Task: estimate the DFT-r2SCAN result for Ti2SnC MAX phase [P63/mmc].
Answer: volume per atom 14.9 Å³/atom

Q: What does DFT-r2SCAN give for Ag3LaBa2O6 [P4/mmm]?
A: The unscreened plasma frequency is 3.13 eV, the Fermi velocity v_F (rms) is 7.59 ×10⁵ m/s, the interconnect figure of merit ρλ is 39.4 ×10⁻¹⁶ Ω m², the plasma frequency along the direction where it is lowest is 0.31 eV, the Drude plasma energy (maximum over directions) is 3.83 eV and the resistivity × MFP along the best axis is 26.4 ×10⁻¹⁶ Ω m².

Task: estimate the r2SCAN+rVV10 result for MnRbTe2 [I-4m2].
Answer: ⟨q_Bader⟩(Rb) 0.78 e, ⟨q_Bader⟩(Mn) 0.93 e and ⟨q_Bader⟩(Te) -0.85 e

Q: What does DFT-r2SCAN give for Sn2NiSc [Cmcm]?
A: The interband contribution to ε_2 at 3 eV is 17 and the interband contribution to ε_2 at 5 eV is 11.

Task: estimate the DFT-PBEsol result for HfBaSb2 [R-3m].
Answer: softest optical mode frequency at q = 0 (negative if unstable) 79.51 cm^-1

Task: estimate the DFT-r2SCAN result for the (101) face of AlMnCr [I4mm] (top layer Mn, then Al).
Answer: work function 3.85 eV

Task: estimate the DFT-r2SCAN result for RhPt3Ga [Cmcm].
Answer: Rh 4d contribution to N(E_F) in states per eV per Rh atom 1.41, Pt 5d contribution to N(E_F) in states per eV per Pt atom 0.76, Ga 4s contribution to N(E_F) in states per eV per Ga atom 0.072 and Ga 4p contribution to N(E_F) in states per eV per Ga atom 0.092

Task: estimate the r2SCAN+U result for a random substitutional alloy of Y2Mo1.5Mn0.5O7 [Fd-3m].
Answer: formation energy -2.96 eV atom⁻¹

Q: What does r2SCAN with HSE06 band edges give for a Br dopant on a S site in iridium(III) sulfide (Ir2S3) [Pbcn] (Wyckoff position 8d at (0.15, 0.11, 0.39), chemical potential limit that minimizes the defect formation energy) (remark: further charges may be stable)?
A: The energy of defect formation with the Fermi level at the gap centre is 2.37 eV.

Q: What does DFT-r2SCAN give for BiRuSe [P21/c]?
A: The E above hull is 0.0 meV per atom, the energy of cohesion is 4.00 eV atom⁻¹, the crystal density is 10.15 g cm⁻³ and the formation energy E_f calculated with spin–orbit coupling (SOC) is -0.269 eV atom⁻¹.

Q: What does r2SCAN, for the best-conducting or the mean polarisation give for In4S5 [I4/m] (wavelength: 633, thickness: 10)?
A: The lowest plasmon energy for the most conductive or the average polarisation is 1.78 eV.

Q: What does r2SCAN + spin-orbit coupling give for SnPtSe [Pca2_1] (remark: The undoped crystal's own electrons and holes change the coefficient by 10 μV/K or more up to 10¹⁹ per cm³ at 600 K and up to 10²⁰ at 900 K, and the second set's often at heavier doping and lower temperature too. Those values, of which some even have their sign reversed, hang on the gap, and on giving electrons and holes the same relaxation time. r2SCAN usually makes a gap too narrow. HSE06 gives these bands a gap of 0.67 eV)?
A: The thermoelectric power of the undoped crystal parallel to the a axis at 300 K is -381 μV K⁻¹, the thermoelectric power of the undoped crystal parallel to the a axis at 600 K is -234 μV K⁻¹, the thermoelectric power of the undoped crystal parallel to the a axis at 900 K is -161 μV K⁻¹, the Seebeck coefficient along b at zero doping and T = 600 K is 62 μV K⁻¹ and the Seebeck coefficient along b at zero doping and T = 900 K is 44 μV K⁻¹.